DFT results

Cu2S (space group P63/mmc, hexagonal); HSE06+D3; total magnetic moment per atom 0.00 μB per atom